r2SCAN+rVV10 run on TaO4Cl in P2_1, monoclinic finished: volume = 14 Å³ per atom
Quantum ESPRESSO (PBE, equivalent core) run on Cl–Si–Si–F surface dimer finished: Si 2p shift of the right atom = 1.01 eV
r2SCAN, for the best-conducting or the mean polarisation run on AlY2 in Pnma, orthorhombic finished: energy of the lowest plasmon for the best-conducting or the mean polarisation = 12.88 eV
PET-OMat-S (machine-learned potential) run on ZrLi2N2 in P-3m1, trigonal, +1% uniaxial strain along [11-20] finished: volume = 10 Å³ per atom